Compound & Symmetry & Method & Refractive index & Birefringence \\
\hline
Ba$_2$LaSbO$_6$ & R-3, No. 148 & r2SCAN, of the electrons alone, at long wavelengths & 2.003 & 0.022 \\
K3VO4 & P213 & r2SCAN, of the electrons alone, at long wavelengths & 1.638 & 0.000 \\
RbAlO$_2$ & Fd-3m, No. 227 & r2SCAN, of the electrons alone, at long wavelengths & 1.630 & 0.000 \\
PaSbO4 & I41/amd & r2SCAN, of the electrons alone, at long wavelengths & 2.700 & 0.071 \\
ordered Na$_{0.5}$Li$_{0.5}$O & P6$_3$/mmc, No. 194 & r2SCAN, of the electrons alone, at long wavelengths & 1.589 & 0.149 \\
delafossite-type CuNbN$_2$ & - & r2SCAN, of the electrons alone, at long wavelengths & 4.070 & 0.511 \\
ReTc$_5$Sn$_2$As$_{12}$ & Cmc2$_1$, No. 36 & r2SCAN, of the electrons alone, at long wavelengths & 4.989 & 0.021 \\
Bi$_2$WO$_6$ & Aea2, No. 41 & r2SCAN, of the electrons alone, at long wavelengths & 2.380 & 0.046 \\